Simulation summary

compound	symmetry	case	theory	remark	result
LaNiSnSi	#63	under +5.4% shear between [100] and [010]	TASK	-	computed band gap E$_g$ 0.0 eV
La4YN5	I4	electrons	r2SCAN+SOC	The undoped crystal's own electrons and holes change the coefficient by 10 μV/K or more up to 10¹⁸ per cm³ at 600 K and up to 10¹⁹ at 900 K, and the second set's often at heavier doping and lower temperature too. Those values hang on the gap, and on giving electrons and holes the same relaxation time. r2SCAN usually makes a gap too narrow. HSE06 gives these bands a gap of 0.92 eV	maximum PF/τ at room temperature 3.3 ×10¹⁰ W/(m K² s); maximum PF/τ at 600 K 8.8 ×10¹⁰ W/(m K² s); maximum PF/τ at 900 K 16 ×10¹⁰ W/(m K² s)
Ba4TeS3	Cmmm	at 300 K	r2SCAN+rVV10	-	phonon thermal conductivity in the a direction inside one 100 nm grain 1.8 W/(m·K); grain-interior phonon thermal conductivity parallel to b at 100 nm grain size 1.5 W/(m·K); κ$_L$ ∥ c (within one 100 nm grain) 1.9 W/(m·K)
Sc$_4$CN	#10	-	DFT-r2SCAN	-	ε″ (interband, 3 eV) 6.3; ε″ (interband, 5 eV) 7.8
P63/mmc Ti2AlC(0001) on Pm-3m Ti3AlN(111)	-	-	r2SCAN+rVV10	-	separation work 5.22 J/m²; smallest cross-interface atomic separation 2.09 Å; ΔΦ (Ti$_2$AlC relative to Ti$_3$AlN) -0.268 eV
Zr2TiN2	C2/m	-	DFT-r2SCAN	-	average QTAIM charge of Zr 1.55 e; average QTAIM charge of Ti 0.83 e; average QTAIM charge of N -1.96 e
potassium hexachloroniobate(IV) (K$_2$NbCl$_6$)	#128	Br substitutional on Cl (1-fold site), 1 out of 24	DFT-r2SCAN	-	lattice parameter along the a axis 6.917 Å; lattice parameter c 10.31 Å; average distance from the dopant site to its nearest neighbor 2.584 Å; volume change per atom 0.863 %
NbRuNiAl	#119	-	r2SCAN-L	-	mean atomic volume 14 Å3/atom
UIrGe	#62	-	DFT-r2SCAN	-	K$_0$ 155 GPa
calcium zirconate (CaZrO$_3$)	#127	-	rigid-ion Morse (force field)	-	elastic tensor component C$_{44}$ 80.95 GPa; polycrystalline Poisson's ratio ν (Hill average) 0.266; polycrystalline longitudinal elastic wave velocity v$_l$ 8.341 km s⁻¹; transverse acoustic velocity v$_T$ in polycrystalline form 4.713 km s⁻¹; Debye temperature Θ$_D$ from the average sound velocity 657.8 K
Mo2RhB2	Immm	-	DFT-r2SCAN	-	mean atomic volume 11 Å3/atom
Pb$_2$O$_3$(10-1) [P2$_1$/c] covered by YSi$_2$(001) [I4$_1$/amd]	-	-	r2SCAN+rVV10	this method failed a lab check: work of separation	separation work 3.51 J/m²
Ag10Ge3S11	P-1	-	r2SCAN shifted to the HSE06 gap	-	computed blueshift of the absorption onset from the bandgap 0.58 eV; energy at which direct absorption first reaches 10 per micrometre 3.10 eV; linear absorption coefficient (direct transitions, 589 nm) 0.15 per μm; limiting efficiency of a 0.5-micrometre-thick solar cell based on the direct absorption spectrum 12.0 %
Be$_2$Sn$_2$AsP$_3$	#5	hole transport	r2SCAN+SOC	The undoped crystal's own electrons and holes change the coefficient by 10 μV/K or more up to 10¹⁸ per cm³ at 900 K, and the second set's often at heavier doping and lower temperature too. Those values hang on the gap, and on giving electrons and holes the same relaxation time. r2SCAN usually makes a gap too narrow. HSE06 gives these bands a gap of 1.44 eV	Seebeck coefficient (1e+18 cm⁻³ doping, 600 K) 537 μV/K; Seebeck coefficient (1e+19 cm⁻³ doping, 600 K) 344 μV/K; Seebeck coefficient (1e+20 cm⁻³ doping, 600 K) 183 μV/K; Seebeck coefficient (1e+21 cm⁻³ doping, 600 K) 76 μV/K
Ba$_2$IrF$_8$	#12	-	r2SCAN shifted to the HSE06 gap	-	computed blueshift of the absorption onset from the bandgap 1.11 eV; energy at which direct absorption first reaches 10 per micrometre 5.62 eV; linear absorption coefficient (direct transitions, 589 nm) 0.00 per μm; limiting efficiency of a 0.5-micrometre-thick solar cell based on the direct absorption spectrum 1.7 %
Li$_2$Mg$_3$F$_8$	#64	-	DFT-r2SCAN	-	electron DOS mass m$_{de}$ 0.60 m_e; N$_c$ at room temperature 1.2e+19 cm⁻³; gap to the next-higher conduction band 1.95 eV; hole effective mass 6.0 m_e; hole density-of-states effective mass 11 m_e; effective DOS N$_v$ (T = 300 K) 9.6e+20 cm⁻³
BaAu2SnS4	C2221	-	HSE06+SOC	-	Seebeck coefficient at zero doping and 900 K with 1/τ(E) ∝ DOS(E) -160 μV/K
Sc3Zr2In	Pmc21	-	DFT-r2SCAN	-	electric field gradient V$_{zz}$ at In 12.2 ×10²¹ V/m²; asymmetry parameter of the electric field gradient at In 0.33; magnitude of the In quadrupole coupling constant 227 MHz; frequency of the uppermost In NQR line 37.5 MHz
BaCoPuO$_6$	#163	-	r2SCAN+U	-	formation energy per atom -2.3 eV/atom
TiZrS$_3$Se	#8	-	r2SCAN+D3(BJ)	-	mean atomic volume 22 Å3/atom
chalcopyrite ZnGeSb$_2$	-	temperature: 600 K	r2SCAN+rVV10	-	phonon frequency at which cumulative κ$_{lat}$ reaches 50% of the total 36 cm⁻¹; phonon frequency at which cumulative κ$_{lat}$ reaches 90% of the total 81 cm⁻¹
ThGeS4	I41/amd	-	r2SCAN+rVV10 shifted to the HSE06 gap	-	computed blueshift of the absorption onset from the bandgap 0.33 eV; energy at which direct absorption first reaches 10 per micrometre 3.18 eV; linear absorption coefficient (direct transitions, 589 nm) 0.0055 per μm; limiting efficiency of a 0.5-micrometre-thick solar cell based on the direct absorption spectrum 14.1 %
Ba$_3$Ni$_6$V$_2$O$_8$(AsO$_4$)$_4$	#1	-	r2SCAN+U	-	elastic tensor component C$_{45}$ -1.6 GPa; elastic tensor component C$_{46}$ -0.6 GPa; elastic tensor component C$_{56}$ -5.1 GPa
AgCu	#166	uniaxial strain ε = -1.5% along [0001]	vdW-DF-cx	-	DOS near E$_F$ (about ±0.2 eV) 0.285 states/eV per atom; avg. Fermi velocity v$_F$ 12.20 10⁵ m/s; strain-induced change in total energy 1.875 meV/atom; applied uniaxial stress (σ > 0 for tension) -2.652 GPa